DFT results

| compound | symmetry | system | functional | remark | minimum optical phonon frequency ω_min at the Γ point (imaginary modes negative) [cm-1] |
|---|---|---|---|---|---|
| Mn4HgSTe4 | R3m | - | MACE-MPA-0 (machine-learned potential) | not the ground state | 19.25 |
| RbYS2 | P6_3/mmc | +1.5% biaxial strain parallel to (10-10) | HSE06 | - | 41.91 |
| KYSSe | R3m | - | PET-OMAD-S+D3(BJ) (machine-learned potential) | - | 115.6 |
| arsenic dioxide | Im-3m | - | LDA | - | 102.0 |
| CsCu2F3 | Immm | - | HSE06 | - | 31.52 |
| TiPtS2Se2 | P3m1 | -1% axial strain in the [1-100] direction | rVV10 | - | 30.52 |
| Ga2AlP2As | Cm | - | GFN1-xTB (tight binding) | - | 56.06 |
| Ta4CuIrAl4 | Amm2 | - | PBEsol | - | 86.12 |